hexagonal Sc₃CoSn [P6₃/mmc] / r²SCAN / interband ε2 averaged over 800–2500 nm 27
BaCoAl4 [Pmma] / r²SCAN / interband ε2 averaged over 800–2500 nm 24
tetragonal SrAuAl₆ [P4/mmm] / r²SCAN / interband ε2 averaged over 800–2500 nm 28
tetragonal Zr₄Bi₂Sb [I4̄2d] / r²SCAN / interband ε2 averaged over 800–2500 nm 36
orthorhombic Y₃Pt₄Ge₄ [Immm] / r²SCAN / interband ε2 averaged over 800–2500 nm 15
GdPdP [P63/mmc] / r²SCAN / interband ε2 averaged over 800–2500 nm 7.3
rhombohedral Ce₂Rh₃Be [R3̄m] / r²SCAN / interband ε2 averaged over 800–2500 nm 43
orthorhombic CaYIr₂Ge₄ [Immm] / r²SCAN / interband ε2 averaged over 800–2500 nm 26